Computed values

We ran r2SCAN+SOC on holes in monoclinic Ag3AsCa2O6 [C2/m] and found that its Seebeck coefficient at 600 K (doping 1e+18 per cm³) is 716 μV/K, its Seebeck coefficient at 600 K (doping 1e+19 per cm³) is 519 μV/K, its Seebeck coefficient at 600 K (doping 1e+20 per cm³) is 325 μV/K and its Seebeck coefficient at 600 K (doping 1e+21 per cm³) is 158 μV/K.

We ran DFT (r2SCAN) on tetragonal Co2In2IrSc5 [P4/mbm] and found that its sizes of spin moments (with spin-orbit coupling, Co) is 0.73 μB.

We ran DFT (r2SCAN) on Sr5Bi2OTe [P4/mmm] and found that its energy of formation is -1.77 eV per atom.

We ran DFT (r2SCAN) on cubic Cu6O8Sr5 [Im-3m] and found that its volume is 14.6 Å³ per atom.

We ran DFT (r2SCAN) on hexagonal AgPdZr [P6_3/mmc] and found that its colour CIELAB (L*) is 72, its colour CIELAB (a*) is 4, its colour CIELAB (b*) is 8 and its colour CIELAB (C*) is 9.

When monoclinic C4H7BrINS2 [Cc] (external pressure of 6 GPa) is calculated with r2SCAN+D3(BJ), the calculated smallest direct gap is 2.617 eV.

We ran DFT (r2SCAN) on monoclinic As2Hf2IrRh [Pm] and found that its calculated least direct gap with spin-orbit coupling is 0.16 eV.

We ran DFT (r2SCAN) on tetragonal PdY4Zn3 [P4/mmm] and found that its reflectance (450 nm) is 43 %, its reflectance (550 nm) is 46 %, its reflectance (633 nm) is 51 % and its reflectance (650 nm) is 52 %.

When cubic Al2Ir [Fm-3m] is calculated with RPA@r2SCAN, the energy of formation is -0.71 eV per atom.

When a (11-20) slab of trigonal CaO8Zn7 [P3m1] (terminated by O over Zn4O2, from the bulk band edges) is calculated with hybrid DFT (HSE06), the surface electron affinity is 4.40 eV.

We ran DFT (r2SCAN) on hexagonal Mo9Se11 [P6_3/m] and found that its highest phonon frequency is 306 cm-1, its mean phonon frequency is 170 cm-1, its Debye temperature of the mean phonon frequency is 326 K, its widest phonon gap is 8 cm-1, its zero point energy is 31.6 meV/atom and its isochoric specific heat at 298 K is 0.270 J/(g K).

We ran DFT (r2SCAN) on ZrPN3 [C2/c] (at 300 K) and found that its frequency below which heat is carried in 100 nm grains (50%) is 122 cm-1 and its frequency below which heat is carried in 100 nm grains (90%) is 414 cm-1.

We ran DFT (PBEsol) on hexagonal C2N3Nb3Ta2 [P-6m2] (remark: without LO-TO splitting) and found that its top optical phonon is 696 cm⁻¹.

We ran r2SCAN+rVV10 on AgZr4Se8 [R-3m] and found that its elastic constant (C11) is 116 GPa, its elastic constant (C12) is 32.4 GPa, its elastic constant (C13) is 20.9 GPa, its elastic constant (C33) is 43.5 GPa, its elastic constant (C44) is 7.4 GPa and its elastic constant (C14) is -3.3 GPa.

When monoclinic BiGe2Sc6Se3 [C2/m] is calculated with DFT (r2SCAN), the interband ε2 (3 eV) is 11 and the interband ε2 (5 eV) is 8.3.

We ran r2SCAN with HSE06 band edges on a Pr-for-Cd substitution in orthorhombic CdS2Zn [Pmc2_1] (remark: 4f levels left out) and found that its transition level above valence band (+1/0) is 2.58 eV and its transition level below conduction band (+1/0) is 0.03 eV.

We ran DFT (r2SCAN) on tetragonal EuCm(PO4)2 [I-4m2] and found that its site moments (Cm) is 6.45 μB.

We ran r2SCAN+U on cubic Al2FeO4 [Fd-3m] and found that its isotropic shear modulus is 85.9 GPa, its isotropic Young's modulus is 226 GPa and its isotropic Poisson's ratio is 0.317. Experiment gives it a shear modulus of 83.95 GPa (spinel, 298 K, Hill average from single-crystal constants, ultrasonic pulse) and a Poisson's ratio of 0.324 (spinel, 298 K, Hill average from single-crystal constants, ultrasonic pulse).

When IrSbSe4 [C2/m] is calculated with hybrid DFT (HSE06), the calculated least direct gap is 1.11 eV.

When TaB2 [I41/amd] is calculated with PBEsol+SOC, the highest phonon energy is 98 meV.

When tetragonal CrPt3 [I4/mmm] (moments aligned ↑↑↓↓) is calculated with TM, the density of states within about 0.4 eV of the Fermi level is 1.001 states/eV per atom, the largest spin moment on one atom is 2.431 μB and the energy relative to the parallel start is -43.50 meV per Cr atom. As measured, CrPt3 (Pm-3m) has an ordered moment of 2.22 μB (for Cr, 300 K, ordered alloy).

We ran r2SCAN+rVV10 on chalcopyrite AgAlTe2(101)/half-Heusler ThNiSn(110) and found that its work of separation is 1.37 J/m², its shortest distance across is 2.52 Å and its interface dipole is 0.92 eV.

When monoclinic Cd2S3TeZn2 [Cm] is calculated with rMS-RPBEl (remark: doubtful: it includes the strain energy of another functional's geometry), the energy of formation is -0.55 eV per atom.

We ran DFT (r2SCAN) on rhombohedral Ba2Rh3Sn [R-3m] and found that its volume is 22.1 Å³ per atom.